Calculated properties

1. Al1 Cu1 Ge1 Se4 (I-4, no. 82): DFT-r2SCAN mean on-site force constant Φii of Cu 60 N/m, mean on-site force constant Φii of Al 167 N/m, mean on-site force constant Φii of Ge 201 N/m, mean on-site force constant Φii of Se 133 N/m
2. Ba3MgMo2O9 (C2): r²SCAN+U mean on-site force constant Φii of Ba 114 N/m, mean on-site force constant Φii of Mg 136 N/m, mean on-site force constant Φii of Mo 505 N/m, mean on-site force constant Φii of O 175 N/m
3. clinopyroxene CaCoSi2O6: r²SCAN+U mean on-site force constant Φii of Ca 129 N/m, mean on-site force constant Φii of Co 184 N/m, mean on-site force constant Φii of Si 725 N/m, mean on-site force constant Φii of O 317 N/m
4. CuCo4GaS8 (F-43m): DFT-r2SCAN mean on-site force constant Φii of Cu 80 N/m, mean on-site force constant Φii of Co 265 N/m, mean on-site force constant Φii of Ga 174 N/m, mean on-site force constant Φii of S 196 N/m
5. Ba3MnUS6 (R-3c): r²SCAN+rVV10 mean on-site force constant Φii of Ba 73 N/m, mean on-site force constant Φii of Mn 71 N/m, mean on-site force constant Φii of U 190 N/m, mean on-site force constant Φii of S 89 N/m
6. Mn1 Se4 Ti1 V1 (Cm, no. 8): DFT-r2SCAN mean on-site force constant Φii of Mn 66 N/m, mean on-site force constant Φii of Ti 137 N/m, mean on-site force constant Φii of V 131 N/m, mean on-site force constant Φii of Se 122 N/m
7. Cr1 Ge1 O5 Y1 (Pbam, no. 55): r²SCAN+U mean on-site force constant Φii of Y 197 N/m, mean on-site force constant Φii of Cr 421 N/m, mean on-site force constant Φii of Ge 484 N/m, mean on-site force constant Φii of O 249 N/m
8. Ca1 Fe1 O7 P2 (P-1, no. 2): r²SCAN+U mean on-site force constant Φii of Ca 114 N/m, mean on-site force constant Φii of Fe 138 N/m, mean on-site force constant Φii of P 1027 N/m, mean on-site force constant Φii of O 358 N/m